Ti2Ge3Si (C2221), Ge 3d core level, reference: germanium, in space group 227
functional: r2SCAN meta-GGA
BE relative to E_F: 28.72 eV
shift in binding energy: -0.64 eV
initial-state contribution to the binding energy shift: -0.31 eV
screening contribution to the core-level shift: -0.34 eV

cubic trivanadium silicide, Si 2p, reference: silicon, in space group 227
functional: r2SCAN meta-GGA
BE relative to E_F: 98.25 eV
shift in binding energy: -0.54 eV
initial-state contribution to the binding energy shift: -0.40 eV
screening contribution to the core-level shift: -0.15 eV

RbAuUSe3 (#63), Au 4f, reference: gold, in space group 225
functional: r2SCAN meta-GGA
BE relative to E_F: 83.96 eV
shift in binding energy: -0.04 eV
initial-state contribution to the binding energy shift: -0.15 eV
screening contribution to the core-level shift: 0.11 eV

1T-platinum(IV) selenide (#164), Se 3d5/2
functional: HSE06 hybrid DFT
BE relative to E_F: 54.03 eV

MnFeGe (#164), Mn 2p, reference: ferromagnetic MnP, in space group 62
functional: r2SCAN meta-GGA
BE relative to E_F: 638.73 eV
shift in binding energy: 0.03 eV
initial-state contribution to the binding energy shift: -0.22 eV
screening contribution to the core-level shift: 0.25 eV

Sr5In2Bi6 (#55), Bi 4f, reference: bismuth, in space group 166
functional: r2SCAN meta-GGA
BE relative to E_F: 156.10 eV
shift in binding energy: -0.90 eV
initial-state contribution to the binding energy shift: -0.83 eV
screening contribution to the core-level shift: -0.07 eV

MgZn2-type BaMg2, Ba 3d5/2
functional: HSE06 hybrid DFT
BE relative to E_F: 776.21 eV

YAsSe (#62), As 3d, reference: arsenic, in space group 166
functional: r2SCAN meta-GGA
BE relative to E_F: 40.76 eV
shift in binding energy: -0.94 eV
initial-state contribution to the binding energy shift: -0.98 eV
screening contribution to the core-level shift: 0.04 eV

Ti3AlC4 (Pm-3m), Al 2p core level, reference: aluminium, in space group 225
functional: r2SCAN meta-GGA
BE relative to E_F: 72.25 eV
shift in binding energy: -0.45 eV
initial-state contribution to the binding energy shift: -1.16 eV
screening contribution to the core-level shift: 0.71 eV

B19 TiPd (Pmma), Ti 2p core level, reference: titanium, in space group 194
functional: r2SCAN meta-GGA
BE relative to E_F: 453.97 eV
shift in binding energy: 0.17 eV
initial-state contribution to the binding energy shift: 0.23 eV
screening contribution to the core-level shift: -0.06 eV

Sr2MoO4 (#71), Sr 3d5/2
functional: r2SCAN+U
remark: The crystal has few states at the Fermi level, so the lifted electron may raise that level in the supercell, and the energy with it. In r2SCAN such crystals' lines lay up to 0.8 eV above those with the electron taken out
BE relative to E_F: 133.42 eV

zirconium tritelluride (#11), Zr 3d, reference: zirconium, in space group 194
functional: r2SCAN meta-GGA
BE relative to E_F: 179.76 eV
shift in binding energy: 0.96 eV
initial-state contribution to the binding energy shift: 0.79 eV
screening contribution to the core-level shift: 0.17 eV

Ta2Co (I4/mcm), Co 2p core level, reference: CoTe2, in space group 164
functional: r2SCAN meta-GGA
BE relative to E_F: 778.48 eV
shift in binding energy: 0.42 eV
initial-state contribution to the binding energy shift: 0.54 eV
screening contribution to the core-level shift: -0.12 eV